{"compound": "RbI3O8", "space_group": "P-4", "method": "r2SCAN+rVV10", "Rb 4p PDOS per atom integrated over occupied states": 6.0, "DOS-weighted average of E − E_VBM over occupied Rb 4p states [eV]": -7.66, "I 5p PDOS per atom integrated over occupied states": 2.2, "DOS-weighted average of E − E_VBM over occupied I 5p states [eV]": -4.82, "O 2p PDOS per atom integrated over occupied states": 4.9, "DOS-weighted average of E − E_VBM over occupied O 2p states [eV]": -2.01}
{"compound": "Cs2Li2NpTe4", "space_group": "#12", "method": "r2SCAN+rVV10", "Cs 5p PDOS per atom integrated over occupied states": 6.0, "DOS-weighted average of E − E_VBM over occupied Cs 5p states [eV]": -8.27, "Np 6d PDOS per atom integrated over occupied states": 2.3, "Np 5f PDOS per atom integrated over occupied states": 4.0, "DOS-weighted average of E − E_VBM over occupied Np 5f states [eV]": -0.83, "Te 5s PDOS per atom integrated over occupied states": 1.7}
{"compound": "K2ZnCr4O14·2H2O", "space_group": "#2", "method": "r²SCAN", "K 3p PDOS per atom integrated over occupied states": 6.0, "DOS-weighted average of E − E_VBM over occupied K 3p states [eV]": -10.54, "Zn 3d PDOS per atom integrated over occupied states": 9.9, "DOS-weighted average of E − E_VBM over occupied Zn 3d states [eV]": -3.64, "Cr 3d PDOS per atom integrated over occupied states": 3.9, "DOS-weighted average of E − E_VBM over occupied Cr 3d states [eV]": -3.51}
{"compound": "ScPtSi3", "space_group": "#10", "method": "r²SCAN", "Sc 3d PDOS per atom integrated over occupied states": 1.9, "occupied Sc 3d band center relative to the Fermi level [eV]": -2.23, "Pt 5d PDOS per atom integrated over occupied states": 8.9, "occupied Pt 5d band center relative to the Fermi level [eV]": -5.14, "Si 3p PDOS per atom integrated over occupied states": 2.9, "occupied Si 3p band center relative to the Fermi level [eV]": -4.33}
{"compound": "IrAgGa4", "space_group": "Cmmm", "method": "r²SCAN", "Ga 4p PDOS per atom integrated over occupied states": 2.1, "occupied Ga 4p band center relative to the Fermi level [eV]": -3.89}
{"compound": "WSi", "space_group": "#198", "method": "r²SCAN", "W 5d PDOS per atom integrated over occupied states": 5.2, "occupied W 5d band center relative to the Fermi level [eV]": -3.21, "Si 3p PDOS per atom integrated over occupied states": 2.7, "occupied Si 3p band center relative to the Fermi level [eV]": -4.46}
{"compound": "Sc5ZrIn6", "space_group": "#71", "method": "r²SCAN", "In 5p PDOS per atom integrated over occupied states": 2.4, "occupied In 5p band center relative to the Fermi level [eV]": -2.63}
{"compound": "AgCu2TeO6", "space_group": "C2/c", "method": "r2SCAN+U", "Ag 4d PDOS per atom integrated over occupied states": 9.4, "DOS-weighted average of E − E_VBM over occupied Ag 4d states [eV]": -2.88, "Cu 3d PDOS per atom integrated over occupied states": 9.2, "DOS-weighted average of E − E_VBM over occupied Cu 3d states [eV]": -3.65, "Te 5s PDOS per atom integrated over occupied states": 0.8, "DOS-weighted average of E − E_VBM over occupied Te 5s states [eV]": -10.31}
{"compound": "Fe3Rh3Ir2", "space_group": "Pmmm", "method": "r²SCAN", "Fe 3d PDOS per atom integrated over occupied states": 6.5, "occupied Fe 3d band center relative to the Fermi level [eV]": -3.65, "Rh 4d PDOS per atom integrated over occupied states": 8.3, "occupied Rh 4d band center relative to the Fermi level [eV]": -2.97, "Ir 5d PDOS per atom integrated over occupied states": 8.0, "occupied Ir 5d band center relative to the Fermi level [eV]": -3.23}
{"compound": "Tl3YPu2Se6", "space_group": "C2/m", "method": "r2SCAN+rVV10", "Tl 6s PDOS per atom integrated over occupied states": 1.9, "DOS-weighted average of E − E_VBM over occupied Tl 6s states [eV]": -4.68, "Tl 6p PDOS per atom integrated over occupied states": 0.9, "Y 4d PDOS per atom integrated over occupied states": 1.7, "Pu 6d PDOS per atom integrated over occupied states": 2.0, "Pu 5f PDOS per atom integrated over occupied states": 5.3}
{"compound": "Rh2PtSn4", "space_group": "#166", "method": "r²SCAN", "Sn 5p PDOS per atom integrated over occupied states": 2.4, "occupied Sn 5p band center relative to the Fermi level [eV]": -3.53}
{"compound": "Y8Si3Te4Se", "space_group": "R-3m", "method": "r2SCAN+rVV10", "Y 4d PDOS per atom integrated over occupied states": 2.0, "occupied Y 4d band center relative to the Fermi level [eV]": -3.01, "Si 3p PDOS per atom integrated over occupied states": 3.3, "occupied Si 3p band center relative to the Fermi level [eV]": -1.87, "Te 5s PDOS per atom integrated over occupied states": 1.6, "occupied Te 5s band center relative to the Fermi level [eV]": -12.27}